{"compound": "EuMgZn", "space_group": "No. 189", "method": "r2SCAN", "magnitude of e²qQ/h at the Mg site [MHz]": 1.43, "Mg NQR frequency ν_NQR (highest line) [MHz]": 0.396}
{"compound": "Ba2AlBi2", "space_group": "No. 72", "method": "r²SCAN+rVV10", "magnitude of e²qQ/h at the Al site [MHz]": 0.478, "Al NQR frequency ν_NQR (highest line) [MHz]": 0.132, "EFG tensor eigenvalue V_zz for Bi [×10²¹ V/m²]": -38.8, "EFG asymmetry (Bi)": 0.53, "magnitude of e²qQ/h at the Bi site [MHz]": 396, "Bi NQR frequency ν_NQR (highest line) [MHz]": 64.4}
{"compound": "Ba5In2As", "space_group": "No. 140", "method": "r2SCAN", "magnitude of e²qQ/h at the As site [MHz]": 30.2, "As NQR frequency ν_NQR (highest line) [MHz]": 15.1}
{"compound": "CeTiGe", "space_group": "P4/nmm", "method": "r2SCAN", "magnitude of e²qQ/h at the Ge site [MHz]": 10.2, "Ge NQR frequency ν_NQR (highest line) [MHz]": 1.71}
{"compound": "BaHfSe3", "space_group": "No. 20", "method": "r²SCAN+rVV10", "magnitude of e²qQ/h at the Hf site [MHz]": 1079, "Hf NQR frequency ν_NQR (highest line) [MHz]": 231}
{"compound": "Cs2RbCr2Br7", "space_group": "No. 139", "method": "r²SCAN+U+rVV10", "magnitude of e²qQ/h at the Rb site [MHz]": 0.393, "Rb NQR frequency ν_NQR (highest line) [MHz]": 0.197, "EFG tensor eigenvalue V_zz for Cr [×10²¹ V/m²]": -0.65, "EFG asymmetry (Cr)": 0.00, "magnitude of e²qQ/h at the Cr site [MHz]": 2.37, "Cr NQR frequency ν_NQR (highest line) [MHz]": 1.19}
{"compound": "NaAsTeO5", "space_group": "No. 2", "method": "r2SCAN", "magnitude of e²qQ/h at the As site [MHz]": 66.8, "As NQR frequency ν_NQR (highest line) [MHz]": 33.7, "EFG tensor eigenvalue V_zz for Te [×10²¹ V/m²]": -52.6, "EFG asymmetry (Te)": 0.19}
{"compound": "SrLaPd4Sn2", "space_group": "No. 187", "method": "r2SCAN", "magnitude of e²qQ/h at the La site [MHz]": 52.7, "La NQR frequency ν_NQR (highest line) [MHz]": 11.3, "EFG tensor eigenvalue V_zz for Sn [×10²¹ V/m²]": 13.8, "EFG asymmetry (Sn)": 0.00}
{"compound": "InCrSe3", "space_group": "Pnma", "method": "r²SCAN+rVV10", "magnitude of e²qQ/h at the Cr site [MHz]": 2.42, "Cr NQR frequency ν_NQR (highest line) [MHz]": 1.23}
{"compound": "PdCu5Ge2", "space_group": "No. 55", "method": "r2SCAN", "magnitude of e²qQ/h at the Ge site [MHz]": 11.0, "Ge NQR frequency ν_NQR (highest line) [MHz]": 1.72}
{"compound": "HoAsS", "space_group": "No. 62", "method": "r2SCAN", "magnitude of e²qQ/h at the S site [MHz]": 4.37, "S NQR frequency ν_NQR (highest line) [MHz]": 2.19}
{"compound": "SrThBr6", "space_group": "No. 51", "method": "r²SCAN+rVV10", "magnitude of e²qQ/h at the Th site [MHz]": 1148, "Th NQR frequency ν_NQR (highest line) [MHz]": 323}
{"compound": "Rb2MnBr4", "space_group": "No. 139", "method": "r²SCAN+U+rVV10", "magnitude of e²qQ/h at the Mn site [MHz]": 10.2, "Mn NQR frequency ν_NQR (highest line) [MHz]": 3.07}
{"compound": "Ta2MnNi9", "space_group": "No. 123", "method": "r2SCAN", "magnitude of e²qQ/h at the Mn site [MHz]": 2.58, "Mn NQR frequency ν_NQR (highest line) [MHz]": 0.774}
{"compound": "BaZnMn2F8", "space_group": "No. 10", "method": "r²SCAN+U", "magnitude of e²qQ/h at the Zn site [MHz]": 10.0, "Zn NQR frequency ν_NQR (highest line) [MHz]": 2.84, "EFG tensor eigenvalue V_zz for Mn [×10²¹ V/m²]": 4.82, "EFG asymmetry (Mn)": 0.72, "magnitude of e²qQ/h at the Mn site [MHz]": 38.5, "Mn NQR frequency ν_NQR (highest line) [MHz]": 10.7}
{"compound": "ZrAu6In", "space_group": "Pmm2", "method": "r2SCAN", "magnitude of e²qQ/h at the In site [MHz]": 10.2, "In NQR frequency ν_NQR (highest line) [MHz]": 1.69}